{"formula": "AgPdO₂", "sg": "P2/m, No. 10", "xc": "r2SCAN + spin-orbit coupling", "remark": "The undoped crystal's own electrons and holes change the coefficient by 10 μV/K or more up to 10¹⁸ per cm³ at 300 K, up to 10²⁰ at 600 K and up to 10²¹ at 900 K, and the second set's often at heavier doping and lower temperature too. Those values, of which some even have their sign reversed, hang on the gap, and on giving electrons and holes the same relaxation time. r2SCAN usually makes a gap too narrow. HSE06 gives these bands a gap of 1.23 eV", "undoped Seebeck coefficient (300 K) [μV/K]": -186, "undoped Seebeck coefficient (600 K) [μV/K]": -124, "undoped Seebeck coefficient (900 K) [μV/K]": -115}
{"formula": "Ba₃PAt₂", "sg": "C2/m, No. 12", "xc": "r2SCAN+rVV10", "states at Fermi level with spin-orbit coupling [per eV per atom]": 0.49}
{"formula": "BaAgZnGa₂", "sg": "I4̄m2, No. 119", "xc": "r²SCAN", "field gradient Vzz (Ba) [×10²¹ V/m²]": 3.49, "field gradient's asymmetry (Ba)": 0.00, "quadrupole coupling size (Ba) [MHz]": 19.9, "highest NQR line (Ba) [MHz]": 9.95, "field gradient Vzz (Ag) [×10²¹ V/m²]": 5.15, "field gradient's asymmetry (Ag)": 0.00}
{"formula": "Sn₂S₃", "sg": "C2/m, No. 12", "xc": "HISS", "calculated band gap [eV]": 0.83, "measured": "Sn2S3 (Pnma): band gap = 1.1 eV (single crystal, 300 K, indirect, XPS and IPES)"}
{"formula": "Pd₂PtAg", "sg": "R3m, No. 160", "xc": "r²SCAN", "sizes of spin moments (with spin-orbit coupling, Pd) [μB]": 0.15, "sizes of spin moments (with spin-orbit coupling, Pt) [μB]": 0.16, "net spin moment (with spin-orbit coupling) [μB per formula unit]": 0.45}
{"formula": "CrRh₅Pt₆", "sg": "Immm, No. 71", "xc": "r²SCAN", "volume [Å³ per atom]": 14.5}
{"formula": "BaMgTiF₇", "sg": "P2₁/c, No. 14", "xc": "r2SCAN+U", "elastic constant (C46) [GPa]": -7.2}
{"formula": "LuScNAs", "sg": "P2/m, No. 10", "case": "m/n superlattice, m = 1, n = 1", "xc": "PBEsol", "energy of formation [eV per atom]": -1.50}
{"formula": "MoWCr₄", "sg": "Pmma, No. 51", "xc": "PET-OMat-S (machine-learned potential)", "energy of formation [eV per atom]": 0.08}
{"formula": "Zr₃Cu₄Si₂ contact on Si(111)", "xc": "r2SCAN with HSE06 band edges", "remark": "this method failed its lab check", "electron barrier [eV]": 0.04, "hole barrier [eV]": 1.08}
{"formula": "ScPtSn", "sg": "P6̄2m, No. 189", "xc": "r²SCAN", "wavelength (dip in reflectance) [nm]": 640, "reflectance (dip in reflectance) [%]": 48}
{"formula": "Pd₂B", "sg": "Pnnm, No. 58", "case": "+2% [001] uniaxial strain, lateral dimensions fixed", "xc": "PET-OMat-S (machine-learned potential)", "energy relative to the unstrained cell [meV/atom]": 3.924, "uniaxial stress, positive in tension [GPa]": 4.738}
{"formula": "C₂₈H₁₆Cu₂FeN₁₂", "sg": "P1̄, No. 2", "xc": "r2SCAN+rVV10", "electrons per atom (filled shells, N 2p)": 3.5, "band centre from the valence band top (filled shells, N 2p) [eV]": -5.09, "electrons per atom (filled shells, H 1s)": 0.6, "band centre from the valence band top (filled shells, H 1s) [eV]": -7.20}
{"formula": "LaCu₂Ga₂", "sg": "P4/nmm, No. 129", "xc": "r²SCAN", "mean Bader basin volume (La) [Å³]": 21.9, "mean Bader basin volume (Cu) [Å³]": 16.7, "mean Bader basin volume (Ga) [Å³]": 18.2}
{"formula": "MnZr₄S₈", "sg": "R3̄m, No. 166", "xc": "r²SCAN", "electrons per atom (filled shells, Mn 3d)": 5.3, "band centre from the Fermi level (filled shells, Mn 3d) [eV]": -3.71, "electrons per atom (filled shells, Zr 4d)": 2.7, "electrons per atom (filled shells, S 3p)": 4.6, "band centre from the Fermi level (filled shells, S 3p) [eV]": -4.03}
{"formula": "Ca₄AgAl₃", "sg": "Pmm2, No. 25", "xc": "r²SCAN", "shear modulus [GPa]": 20.2, "Young's modulus [GPa]": 50.9, "Poisson ratio": 0.26, "density [g/cm³]": 2.62, "hydrostatic bulk modulus [GPa]": 32.0, "universal anisotropy index": 2.1}
{"formula": "RhPt8", "sg": "I4/mmm", "xc": "r²SCAN", "mean Bader basin volume (Rh) [Å³]": 13.3, "mean Bader basin volume (Pt) [Å³]": 15.5}
{"formula": "HfMnPt₂", "sg": "I4/mmm, No. 139", "xc": "SevenNet-l3i5 (machine-learned potential)", "shear modulus (Hill average) [GPa]": 29.19, "Young's modulus (Hill average) [GPa]": 82.04, "elastic constant C11 [GPa]": 175.1, "elastic constant C12 [GPa]": 97.20, "elastic constant C13 [GPa]": 145.2, "elastic constant C33 [GPa]": 257.6}
{"formula": "Mg₃WO₆", "sg": "R3̄, No. 148", "xc": "r²SCAN", "density [g/cm³]": 5.61, "energy above competing phases [meV/atom]": 26, "cohesive energy [eV/atom]": 5.77}
{"formula": "Fe₂PdO₅", "sg": "C2/c, No. 15", "xc": "r2SCAN+U shifted to the HSE06 gap", "refractive index at long wavelengths": 2.72, "electronic permittivity": 7.38, "refractive index at 589 nm": 3.10, "birefringence at long wavelengths": 0.190, "birefringence at 589 nm": 0.336, "onset of direct absorption at 1 per μm [eV]": 2.10}
{"formula": "Ba₃ScP₃", "sg": "Pnma, No. 62", "xc": "r2SCAN+rVV10 shifted to the HSE06 gap", "refractive index at 589 nm (along a)": 3.69, "refractive index at 589 nm (along b)": 3.57, "refractive index at 589 nm (along c)": 3.49}
{"formula": "Ni₂Rh₇", "sg": "P3̄1m, No. 162", "xc": "r²SCAN", "states at the Fermi level per eV per atom of its element (Ni 3d)": 0.95, "states at the Fermi level per eV per atom of its element (Rh 4d)": 1.20}
{"formula": "SnSb2Te4", "sg": "R-3m", "case": "+1.2% biaxial strain in the (0001) plane", "xc": "r2SCAN+rVV10", "lowest optical phonon at the zone centre (negative if imaginary) [cm⁻¹]": 32.90}
{"formula": "Ba₂ZnF₆", "sg": "I4/mmm, No. 139", "case": "S_F defect, Wyckoff site 4c, atomic coordinates 0, 0.5, 0", "xc": "r2SCAN with HSE06 band edges", "remark": "further charges may be stable", "emission width at 300 K (electron capture at charge 0) [eV]": 0.72}
{"formula": "TaMn", "sg": "Pm3̄m, No. 221", "xc": "r²SCAN", "lattice constant a [Å]": 3.045, "density [g/cm³]": 13.88, "mean distance to the nearest neighbour [Å]": 2.637}
{"formula": "TiTa3C2P2", "sg": "P3m1", "xc": "r²SCAN", "energy of formation [eV per atom]": -0.98}
{"formula": "CuIn₃P₂Te₂", "sg": "P4̄m2, No. 115", "xc": "HSE06+D3", "energy of formation [eV per atom]": -0.30}
{"formula": "Sc₃PdGa₅", "sg": "P6̄2m, No. 189", "xc": "r²SCAN", "volume [Å³ per atom]": 17.4}
{"formula": "Cs₂CaCu₂Cl₆", "sg": "C2/m, No. 12", "xc": "r2SCAN+rVV10", "energy above hull [meV/atom]": 38, "cohesive energy [eV/atom]": 3.67, "density [g/cm³]": 3.47}
{"formula": "Sr₁₃Y₆F₄₃", "sg": "R3, No. 146", "xc": "r²SCAN", "energy above hull [meV/atom]": 14, "cohesive energy [eV/atom]": 5.70, "density [g/cm³]": 4.69}
{"formula": "Fr₂KGdBr₆", "sg": "Fm3̄m, No. 225", "xc": "r2SCAN + spin-orbit coupling", "orbital moments (spins along a, Gd) [μB]": 0.016}
{"formula": "orthorhombic perovskite NaVF₃", "xc": "r2SCAN+U", "energy above hull [meV/atom]": 0.0, "density [g/cm³]": 3.57}